DFT results

PET-OMat-S (machine-learned potential) gives cubic In$_{4}$Ir (Im-3m, No. 229) a unit-cell volume of 250.7 Å³, a number of formula units Z of 2 and a volume per atom of 25.07 Å³.
AM05+SOC gives cubic tantalum monophosphide (Fm-3m, No. 225) a unit-cell volume (8 atoms) of 125.4 Å³.